Simulation summary

ZrTi7N8 (C2/m) by PBEsol -> unit-cell volume 308.3 Å³, number of formula units Z 2, volume per atom 9.634 Å³
SrH2SiO4 (I-42d) by r²SCAN -> unit cell volume (Z = 4) 339.8 Å³
ScZnAlSn (Pmmm) by PBEsol -> unit cell volume 72.99 Å³, number of formula units Z 1
Sr2CoMnO5 (P4/mmm) by MACE-MPA-0 (machine-learned potential) -> unit cell volume 117.9 Å³, number of atoms in the cell 9
Mn2Cu2N (P4/mmm) by WC -> unit-cell volume 56.50 Å³, number of atoms in the cell 5
KNa2VO4 (I-42m) by HSE06 -> unit cell volume (Z = 2) 243.9 Å³
PdNiGeSi (Pmc21) by SevenNet-0 (machine-learned potential) -> volume of the conventional unit cell (8 atoms) 114.1 Å³
TiGe2O6 (P-31m) by r²SCAN -> cell volume V (Z = 1) 86.19 Å³
ZnAl2SiN4 (Pm) by PBEsol -> cell volume (8 atoms) 83.22 Å³
Pd3Ni3Ge2Si (Pm) by PBE -> volume of the conventional unit cell 124.1 Å³, number of atoms in the cell 9, volume per atom 13.79 Å³
Ga5As4Sb (I-4m2) by PBEsol -> unit-cell volume 476.0 Å³, number of formula units Z 2
PbCaTi2O6 (R3m) by MACE-MPA-0 (machine-learned potential) -> unit cell volume (hexagonal axes, 30 atoms) 374.5 Å³
HfWSi (Pnma) by PBEsol -> unit cell volume 194.5 Å³, number of atoms in the cell 12
1T-HfTe2 (P-3m1) by r²SCAN -> conventional cell volume (3 atoms) 97.59 Å³
K14(Se3)(PO4)4 (P1) by r²SCAN -> conventional cell volume 677.8 Å³, number of formula units Z 1
P2S3 (P21/c) by r2SCAN+rVV10 -> volume of the unit cell 452.6 Å³, number of atoms in the cell 20
ScRuZn5 (P4/mmm) by r2SCAN+D3(BJ)-ATM -> cell volume V 114.8 Å³, number of formula units Z 1
Rb2SrCdSb2 (P-4m2) by PBEsol -> cell volume (6 atoms) 225.5 Å³
Y5AuSe4 (I4/m) by r2SCAN+rVV10 -> unit cell volume 484.2 Å³, number of formula units Z 2
ZrAl2Ge (I4/mmm) by r²SCAN -> cell volume (Z = 2) 138.3 Å³, volume per atom 17.29 Å³
Ir5In7 (I4mm) by r²SCAN -> cell volume 479.8 Å³, number of formula units Z 2
TaNb2N3 (Amm2) by PBEsol -> unit cell volume 127.8 Å³, number of atoms in the cell 12
Zr2GeC (R3m) by PBEsol -> unit-cell volume (hexagonal axes) 193.8 Å³, number of atoms in the cell 12, volume per atom 16.15 Å³
Y6AgAu2Al3O15 (P-62m) by r²SCAN -> cell volume V 373.1 Å³, number of atoms in the cell 27
BaMnSb2 (I4/mmm) by r²SCAN -> unit-cell volume 496.2 Å³, number of formula units Z 4
Ta2NbN3 (P-62c) by r²SCAN -> unit-cell volume 136.9 Å³, number of formula units Z 2
Sc2Co2RuIr (C2/m) by r²SCAN -> unit-cell volume (Z = 2) 182.1 Å³
Ti2SiO6 (I4/mmm) by PBE -> unit cell volume 161.3 Å³, number of atoms in the cell 18
Y4RuCo (I422) by MACE-MPA-0 (machine-learned potential) -> volume of the conventional unit cell (Z = 2) 287.0 Å³, volume per atom 23.92 Å³
MgGe2I6 (C2/m) by rev-vdW-DF2 -> unit cell volume 637.4 Å³, number of atoms in the cell 18
Nb5B8F2 (Immm) by r²SCAN -> unit cell volume (Z = 2) 308.4 Å³
MgZn2O3 (I-4m2) by AM05 -> unit cell volume (Z = 2) 142.7 Å³